Ta14TiHf (#65) / r2SCAN / width of hyperbolic range: 0.00 eV / mean interband ε2 from 800 to 2500 nm: 27
CuAuZn4 (C2/m) / r2SCAN / width of hyperbolic range: 0.00 eV / mean interband ε2 from 800 to 2500 nm: 34
ZnNb2Ta (#123) / r2SCAN / width of hyperbolic range: 0.00 eV / mean interband ε2 from 800 to 2500 nm: 47
In2PtNiBa (#129) / r2SCAN / width of hyperbolic range: 0.00 eV / mean interband ε2 from 800 to 2500 nm: 33
Ni3Y4Ge (#25) / r2SCAN / width of hyperbolic range: 0.00 eV / mean interband ε2 from 800 to 2500 nm: 36
Al6Y5La (#71) / r2SCAN / width of hyperbolic range: 0.00 eV / mean interband ε2 from 800 to 2500 nm: 24
La2Cu4GaAl (P-3m1) / r2SCAN / width of hyperbolic range: 0.00 eV / mean interband ε2 from 800 to 2500 nm: 35
La2Cu15Ag2 (R-3m) / r2SCAN / width of hyperbolic range: 0.00 eV / mean interband ε2 from 800 to 2500 nm: 61
Y2PdCu (P4/mmm) / r2SCAN / width of hyperbolic range: 0.00 eV / mean interband ε2 from 800 to 2500 nm: 22
Ag2Cu4Y3 (#12) / r2SCAN / width of hyperbolic range: 0.00 eV / mean interband ε2 from 800 to 2500 nm: 45